Ir0.746Rh0.254 [Fm-3m, no. 225], statistically disordered mixed crystal | r2SCAN | ⟨dNN(Ir–Ir)⟩ 2.71 Å | average first-neighbour Ir–Rh interatomic distance 2.71 Å | ⟨dNN(Rh–Rh)⟩ 2.71 Å
CdGe0.25Si0.75P2 [I-42d], random alloy | r2SCAN | average first-neighbour Ge–P interatomic distance 2.33 Å | average first-neighbour Si–P interatomic distance 2.26 Å
CdGe(As0.25P0.75)2 [I-42d, no. 122], statistically disordered mixed crystal | r²SCAN+rVV10 | average first-neighbour Cd–As interatomic distance 2.62 Å | average first-neighbour Cd–P interatomic distance 2.56 Å | average first-neighbour Ge–As interatomic distance 2.42 Å | average first-neighbour Ge–P interatomic distance 2.34 Å
LaTi0.5Ga0.5O3 [Pnma, no. 62], statistically disordered mixed crystal | r²SCAN+U | average first-neighbour Ti–O interatomic distance 2.04 Å | average first-neighbour Ga–O interatomic distance 2.00 Å